Simulation summary

compound, symmetry, theory, result
manganese(III) phosphate, "I-4, #82", r²SCAN+U, unit cell volume 158.2 Å³; number of atoms in the cell 12; volume per atom 13.18 Å³
MgPd2In3, "P6/mmm, #191", r²SCAN+SOC, unit cell volume (6 atoms) 127.1 Å³; volume per atom 21.18 Å³